HSEsol predicts that monoclinic CuO (C2/c) (remark: the highest polar mode's) has a zone-center transverse-optic mode frequency ωTO of 572 cm⁻¹. HSE06 gives tetragonal barium molybdate(VI) (remark: the highest polar mode's) a zone-center transverse-optic mode frequency ωTO of 829 cm⁻¹. HSEsol predicts that zinc manganese oxide (I4₁/amd, #141) (remark: the highest polar mode's) has a zone-center transverse-optic mode frequency ωTO of 640 cm⁻¹.